Q: What does HSE06 give for the V_O defect in a-O66.67Ti33.33 (average over sites, Fermi level at the valence band maximum, referenced to the O2 molecule) (remark: this method failed its lab check; a learned potential made the glass)?
A: The formation energy for q = +2 is -3.47 eV.